DFT results

## orthorhombic FeCoNi$_{6}$ [Cmcm]
DFT (PBEsol) results
cell volume V: 336.2 Å³
number of formula units Z: 4
volume per atom: 10.51 Å³

## PbMg4S3Se2 [I4mm]
DFT (PBEsol) results
cell volume V (Z = 2): 427.2 Å³
volume per atom: 21.36 Å³

## orthorhombic TaSbO$_{4}$ [Pnna]
r2SCAN meta-GGA results
cell volume V (24 atoms): 328.6 Å³

## tetragonal BeCdGe$_{2}$P$_{4}$ [I$\bar{4}$]
r2SCAN meta-GGA results
cell volume V (16 atoms): 318.1 Å³

## rhombohedral FeSnF$_{6}$ [R$\bar{3}$]
vdW-DF results
cell volume V (hexagonal axes): 327.9 Å³
number of atoms in the cell: 24

## rutile CrO$_{2}$
PET-OMat-S (machine-learned potential) results
cell volume V (6 atoms): 59.92 Å³
volume per atom: 9.987 Å³

## Ni3MnTe8 [C2/m]
r2SCAN+rVV10 results
cell volume V (24 atoms): 565.2 Å³

## monoclinic BaSrSn$_{2}$Se$_{4}$ [P2/m]
PET-MAD-S 1.6 (machine-learned potential) results
cell volume V (8 atoms): 246.4 Å³
volume per atom: 30.80 Å³

## URu3B2 [P6/mmm]
r2SCAN meta-GGA results
cell volume V: 77.34 Å³
number of formula units Z: 1

## orthorhombic AgZn$_{2}$GaS$_{4}$ [Pmn2$_{1}$]
r2SCAN+rVV10 results
cell volume V: 324.5 Å³
number of atoms in the cell: 16

## Ba5Hg [C2/m]
r2SCAN meta-GGA results
cell volume V (12 atoms): 668.5 Å³
volume per atom: 55.71 Å³

## ScAlN2 [Cm]
DFT-LDA results
cell volume V: 268.3 Å³
number of atoms in the cell: 24
volume per atom: 11.18 Å³

## orthorhombic MgGaAlS$_{4}$ [Pnma]
r2SCAN meta-GGA results
cell volume V: 540.4 Å³
number of formula units Z: 4

## Sb [Pm-3m]
DFT-LDA results
cell volume V (1 atom): 28.88 Å³

## Eu3Tl4Si6 [P-3m1]
PBE+U results
cell volume V (13 atoms): 338.0 Å³

## monoclinic CsTlTeSe$_{4}$ [Cm]
DFT-LDA results
cell volume V: 422.9 Å³
number of atoms in the cell: 14

## orthorhombic Au$_{4}$PbSiP$_{4}$ [Amm2]
DFT (PBEsol) results
cell volume V: 396.3 Å³
number of atoms in the cell: 20
volume per atom: 19.81 Å³

## orthorhombic NbW$_{3}$S$_{8}$ [Pmm2]
PBE+D3(BJ) results
cell volume V (Z = 1): 211.8 Å³
volume per atom: 17.65 Å³

## orthorhombic perovskite SrZrO$_{3}$ [Pnma]
MACE-MPA-0 (machine-learned potential) results
cell volume V: 287.3 Å³
number of atoms in the cell: 20

## LuPd2Si2 [I4/mmm]
r2SCAN meta-GGA results
cell volume V: 165.0 Å³
number of atoms in the cell: 10

## CdSiP2 [I-42d]
r2SCAN meta-GGA results
cell volume V (16 atoms): 339.4 Å³

## trigonal Mg$_{2}$SnPBr$_{3}$ [P$\bar{3}$m1]
r2SCAN+rVV10 results
cell volume V (Z = 2): 378.7 Å³

## orthorhombic SrO$_{2}$ [Pnma]
r2SCAN+rVV10 results
cell volume V (Z = 4): 177.6 Å³
volume per atom: 14.80 Å³

## Hf4CoAg [P4/mmm]
SevenNet-l3i5 (machine-learned potential) results
cell volume V: 114.4 Å³
number of atoms in the cell: 6
volume per atom: 19.07 Å³

## tetragonal Mn$_{2}$Au$_{6}$Ga [P4$_{2}$/mnm]
r2SCAN meta-GGA results
cell volume V: 301.5 Å³
number of atoms in the cell: 18
volume per atom: 16.75 Å³

## rhombohedral PtSe [R3m]
HSE06 hybrid DFT results
cell volume V (hexagonal axes): 341.1 Å³
number of formula units Z: 9

## rhombohedral KLiHgAs [R3m]
r2SCAN meta-GGA results
cell volume V (hexagonal axes): 321.2 Å³
number of atoms in the cell: 12
volume per atom: 26.76 Å³

## tetragonal Co$_{4}$PdSi$_{5}$ [P4/m]
HISS results
remark: doubtful
cell volume V (Z = 1): 109.5 Å³
volume per atom: 10.95 Å³

## TiMoSi [P4/nmm]
DFT-LDA results
cell volume V: 89.09 Å³
number of formula units Z: 2

## scheelite-type SrMoO$_{4}$
r2SCAN meta-GGA results
cell volume V: 350.9 Å³
number of formula units Z: 4

## KTa3O6(TeO3)2 [Pbcm]
r2SCAN meta-GGA results
cell volume V (Z = 4): 1037 Å³

## orthorhombic Ga$_{2}$SeTe$_{2}$ [Imm2]
r2SCAN meta-GGA results
cell volume V (10 atoms): 302.5 Å³